First-principles data

* Zr6O (P-31m, No. 162): DFT-r2SCAN mean atoms-in-molecules (AIM) basin volume for Zr 22.1 Å^3, mean atoms-in-molecules (AIM) basin volume for O 10.4 Å^3
* Na3Al(BO3)2 (P-3m1): DFT-r2SCAN mean atoms-in-molecules (AIM) basin volume for Na 8.5 Å^3, mean atoms-in-molecules (AIM) basin volume for Al 3.2 Å^3, mean atoms-in-molecules (AIM) basin volume for B 1.6 Å^3, mean atoms-in-molecules (AIM) basin volume for O 15.8 Å^3
* NpCe2Na3S6 (C2/m, No. 12): DFT-r2SCAN mean atoms-in-molecules (AIM) basin volume for Na 9.7 Å^3, mean atoms-in-molecules (AIM) basin volume for Ce 20.4 Å^3, mean atoms-in-molecules (AIM) basin volume for Np 21.1 Å^3, mean atoms-in-molecules (AIM) basin volume for S 34.1 Å^3
* Sn2Hg2Sr (C2/m, No. 12): DFT-r2SCAN mean atoms-in-molecules (AIM) basin volume for Sr 20.9 Å^3, mean atoms-in-molecules (AIM) basin volume for Hg 30.5 Å^3, mean atoms-in-molecules (AIM) basin volume for Sn 29.9 Å^3
* LaCaSi3 (Cmcm, No. 63): DFT-r2SCAN mean atoms-in-molecules (AIM) basin volume for Ca 14.9 Å^3, mean atoms-in-molecules (AIM) basin volume for La 22.9 Å^3, mean atoms-in-molecules (AIM) basin volume for Si 24.7 Å^3
* IrF4 (Cmce): r2SCAN+rVV10 mean atoms-in-molecules (AIM) basin volume for Ir 12.0 Å^3, mean atoms-in-molecules (AIM) basin volume for F 12.2 Å^3
* lanthanum monosilicate (P2_1/c, No. 14): DFT-r2SCAN mean atoms-in-molecules (AIM) basin volume for La 18.4 Å^3, mean atoms-in-molecules (AIM) basin volume for Si 2.9 Å^3, mean atoms-in-molecules (AIM) basin volume for O 15.5 Å^3
* Zn6CuTi (P4/mmm, No. 123): DFT-r2SCAN mean atoms-in-molecules (AIM) basin volume for Ti 11.2 Å^3, mean atoms-in-molecules (AIM) basin volume for Cu 13.4 Å^3, mean atoms-in-molecules (AIM) basin volume for Zn 14.4 Å^3
* PtRuMnTa (Pmmm, No. 47): DFT-r2SCAN mean atoms-in-molecules (AIM) basin volume for Ta 12.9 Å^3, mean atoms-in-molecules (AIM) basin volume for Mn 10.5 Å^3, mean atoms-in-molecules (AIM) basin volume for Ru 16.8 Å^3, mean atoms-in-molecules (AIM) basin volume for Pt 19.6 Å^3
* Nb2Ta4C3As3 (C2/c, No. 15): DFT-r2SCAN mean atoms-in-molecules (AIM) basin volume for Ta 12.5 Å^3, mean atoms-in-molecules (AIM) basin volume for Nb 12.5 Å^3, mean atoms-in-molecules (AIM) basin volume for C 11.8 Å^3, mean atoms-in-molecules (AIM) basin volume for As 20.3 Å^3
* SnCoLa4 (C2/m, No. 12): DFT-r2SCAN mean atoms-in-molecules (AIM) basin volume for La 28.6 Å^3, mean atoms-in-molecules (AIM) basin volume for Co 21.1 Å^3, mean atoms-in-molecules (AIM) basin volume for Sn 44.6 Å^3
* PtRb2As2 (Cmcm, No. 63): r2SCAN+rVV10 mean atoms-in-molecules (AIM) basin volume for Rb 28.9 Å^3, mean atoms-in-molecules (AIM) basin volume for Pt 24.9 Å^3, mean atoms-in-molecules (AIM) basin volume for As 33.4 Å^3
* OsLa6CaI12 (R-3, No. 148): r2SCAN+rVV10 mean atoms-in-molecules (AIM) basin volume for Ca 14.5 Å^3, mean atoms-in-molecules (AIM) basin volume for La 24.3 Å^3, mean atoms-in-molecules (AIM) basin volume for Os 38.9 Å^3, mean atoms-in-molecules (AIM) basin volume for I 51.7 Å^3
* Bi2GaRb2Cs (Ibam, No. 72): r2SCAN+rVV10 mean atoms-in-molecules (AIM) basin volume for Cs 44.2 Å^3, mean atoms-in-molecules (AIM) basin volume for Rb 34.6 Å^3, mean atoms-in-molecules (AIM) basin volume for Ga 22.4 Å^3, mean atoms-in-molecules (AIM) basin volume for Bi 61.0 Å^3
* HfSiS (P4/nmm, No. 129): DFT-r2SCAN mean atoms-in-molecules (AIM) basin volume for Hf 12.6 Å^3, mean atoms-in-molecules (AIM) basin volume for Si 17.0 Å^3, mean atoms-in-molecules (AIM) basin volume for S 20.3 Å^3
* In2Ag2Sc2La (R-3m, No. 166): DFT-r2SCAN mean atoms-in-molecules (AIM) basin volume for La 27.2 Å^3, mean atoms-in-molecules (AIM) basin volume for Sc 12.9 Å^3, mean atoms-in-molecules (AIM) basin volume for Ag 26.1 Å^3, mean atoms-in-molecules (AIM) basin volume for In 32.4 Å^3
* Pt3Ti2Mg (Cmmm, No. 65): DFT-r2SCAN mean atoms-in-molecules (AIM) basin volume for Mg 5.1 Å^3, mean atoms-in-molecules (AIM) basin volume for Ti 9.7 Å^3, mean atoms-in-molecules (AIM) basin volume for Pt 22.7 Å^3
* Ba3Pt2Bi7 (P2/m): r2SCAN+rVV10 mean atoms-in-molecules (AIM) basin volume for Ba 28.3 Å^3, mean atoms-in-molecules (AIM) basin volume for Pt 27.4 Å^3, mean atoms-in-molecules (AIM) basin volume for Bi 34.7 Å^3
* SnZrCl6 (P-31c, No. 163): r2SCAN+rVV10 mean atoms-in-molecules (AIM) basin volume for Zr 11.7 Å^3, mean atoms-in-molecules (AIM) basin volume for Sn 21.9 Å^3, mean atoms-in-molecules (AIM) basin volume for Cl 32.5 Å^3
* SnSbTe3 (P2_1/m, No. 11): r2SCAN+rVV10 mean atoms-in-molecules (AIM) basin volume for Sn 23.5 Å^3, mean atoms-in-molecules (AIM) basin volume for Sb 25.3 Å^3, mean atoms-in-molecules (AIM) basin volume for Te 37.7 Å^3
* AlGaCu2Sc4 (R-3m, No. 166): DFT-r2SCAN mean atoms-in-molecules (AIM) basin volume for Sc 12.0 Å^3, mean atoms-in-molecules (AIM) basin volume for Cu 22.3 Å^3, mean atoms-in-molecules (AIM) basin volume for Ga 28.0 Å^3, mean atoms-in-molecules (AIM) basin volume for Al 24.9 Å^3
* CaRbCsBr4 (I4mm, No. 107): r2SCAN+rVV10 mean atoms-in-molecules (AIM) basin volume for Cs 40.4 Å^3, mean atoms-in-molecules (AIM) basin volume for Rb 31.7 Å^3, mean atoms-in-molecules (AIM) basin volume for Ca 13.0 Å^3, mean atoms-in-molecules (AIM) basin volume for Br 43.8 Å^3
* ReCa2RbN4 (Pmn2_1, No. 31): DFT-r2SCAN mean atoms-in-molecules (AIM) basin volume for Rb 24.9 Å^3, mean atoms-in-molecules (AIM) basin volume for Ca 14.0 Å^3, mean atoms-in-molecules (AIM) basin volume for Re 13.6 Å^3, mean atoms-in-molecules (AIM) basin volume for N 19.5 Å^3
* Be8K6O11 (P-1, No. 2): DFT-r2SCAN mean atoms-in-molecules (AIM) basin volume for K 19.0 Å^3, mean atoms-in-molecules (AIM) basin volume for Be 1.5 Å^3, mean atoms-in-molecules (AIM) basin volume for O 17.0 Å^3